* Al1 H2 K1 [Cmcm, #63]: r2SCAN meta-GGA unit cell volume (Z = 4) 308.8 Å³
* Au1 In2 La1 [Cmcm, #63]: DFT (PBE) unit cell volume (Z = 4) 404.0 Å³
* ordered Na0.5Li2.5Sn [R3m, #160]: DFT (PBEsol) unit cell volume (hexagonal axes, 48 atoms) 911.5 Å³, volume per atom 18.99 Å³
* Ba1 La1 Zn3 [Cmcm, #63]: r²SCAN+rVV10 unit cell volume (20 atoms) 551.0 Å³
* Ge1 In1 Sc1 Se4 [I-4m2, #119]: DFT (PBEsol) unit cell volume 329.3 Å³, number of atoms in the cell 14, volume per atom 23.52 Å³
* Be1 Hg2 Te3 [Cc, #9]: r²SCAN+rVV10 unit cell volume 716.6 Å³, number of formula units Z 4
* Li3Co2(PO4)(P2O7) [P1]: r²SCAN+U unit cell volume (19 atoms) 228.4 Å³
* La6 N2 Sn3 [I4/mmm, #139]: DFT (PBEsol) unit cell volume 631.0 Å³, number of formula units Z 2